formula; symmetry; method; result
SrCa6La; C2/m, monoclinic; r2SCAN meta-GGA; ρ × λ (worst axis) 68.4 ×10⁻¹⁶ Ω m²
La2Pt4Al3Si; P-4m2, tetragonal; r2SCAN meta-GGA; ρ × λ (worst axis) 51.0 ×10⁻¹⁶ Ω m²
Ca2ZrRh4As3; P-4m2; r2SCAN meta-GGA; ρ × λ (worst axis) 30.2 ×10⁻¹⁶ Ω m²
Sc6RuZn3; P21/m, monoclinic; r2SCAN meta-GGA; ρ × λ (worst axis) 89.9 ×10⁻¹⁶ Ω m²
La8Ge5Te; I-4; r2SCAN meta-GGA; "ρ × λ (worst axis) 50.4 ×10⁻¹⁶ Ω m²; current spin polarization 48 %"
ZrNiAl5; P4/mmm, tetragonal; r2SCAN meta-GGA; ρ × λ (worst axis) 30.0 ×10⁻¹⁶ Ω m²
Zr2PtCu; P21/m, monoclinic; r2SCAN meta-GGA; ρ × λ (worst axis) 22.1 ×10⁻¹⁶ Ω m²
HfCuAu2; Pmmn, orthorhombic; r2SCAN meta-GGA; ρ × λ (worst axis) 17.1 ×10⁻¹⁶ Ω m²
Mn2CoInN; P4/mmm, tetragonal; r2SCAN meta-GGA; ρ × λ (worst axis) 35.9 ×10⁻¹⁶ Ω m²
Ca2Zn2Al; C2/m; r2SCAN meta-GGA; ρ × λ (worst axis) 30.4 ×10⁻¹⁶ Ω m²
YMgNi; C2/m; r2SCAN meta-GGA; ρ × λ (worst axis) 23.3 ×10⁻¹⁶ Ω m²
CoNiZnAl; P4mm, tetragonal; r2SCAN meta-GGA; ρ × λ (worst axis) 24.7 ×10⁻¹⁶ Ω m²
Sr2Pt6Ge3; P-62m, hexagonal; r2SCAN meta-GGA; ρ × λ (worst axis) 25.9 ×10⁻¹⁶ Ω m²
ZrCoBN; P4/nmm, tetragonal; r2SCAN meta-GGA; ρ × λ (worst axis) 10.4 ×10⁻¹⁶ Ω m²
MnNi2Al5; I4/mmm, tetragonal; r2SCAN meta-GGA; "ρ × λ (worst axis) 18.2 ×10⁻¹⁶ Ω m²; current spin polarization 49 %"
Pd8Bi4S; Pmm2, orthorhombic; r2SCAN meta-GGA; ρ × λ (worst axis) 55.5 ×10⁻¹⁶ Ω m²